Calculated properties

- PtRhY$_2$ (Pmc2$_1$): r²SCAN mean Y Bader volume 15.3 Å^3, mean Rh Bader volume 26.8 Å^3, mean Pt Bader volume 28.8 Å^3
- Ni$_2$Sc$_6$Si (Immm): r²SCAN mean Sc Bader volume 14.8 Å^3, mean Ni Bader volume 25.0 Å^3, mean Si Bader volume 34.9 Å^3
- CdO$_4$Sr$_3$ (Cmmm): r²SCAN mean Sr Bader volume 16.3 Å^3, mean Cd Bader volume 16.7 Å^3, mean O Bader volume 15.7 Å^3
- Cl₃HMn (P1̄): r2SCAN+U+rVV10 mean Mn Bader volume 11.4 Å^3, mean H Bader volume 3.4 Å^3, mean Cl Bader volume 29.5 Å^3